DFT results

FeIr in Pm-3m, cubic by r²SCAN => total magnetic moment 0.00 μB/formula unit
Fe4RuRh3 in P4/mmm, tetragonal by r²SCAN => total magnetic moment 18.07 μB/formula unit
Sn6SiO8 in P63mc by r²SCAN => total magnetic moment 0.00 μB/formula unit
InBiCr2O6 in R3, rhombohedral by HSE06 (remark: another spin order may be lower) => total magnetic moment 6.0 μB/formula unit
HgIn2Te2 in P2_1/m, monoclinic by r²SCAN => total magnetic moment 0.00 μB/formula unit
CaCu2Zn9 in I4_1/amd, tetragonal by HSEsol => total magnetic moment 0.00 μB/formula unit
KLi2NbO4 in I-42m, tetragonal by r2SCANh => total magnetic moment 0.00 μB/formula unit
AuIn15O24 in C2, monoclinic by HSE06 => total magnetic moment 0.00 μB/formula unit